First-principles data

Q: What does DD-RSH-CAM give for Si on Al's site in delafossite CuAlO2 (R-3m)?
A: The (+1/0) charge transition level above the VBM is 4.22 eV, the (+1/0) charge transition level below the CBM is 0.12 eV, the (0/-1) charge transition level above the VBM is 4.31 eV and the (0/-1) charge transition level below the CBM is 0.03 eV.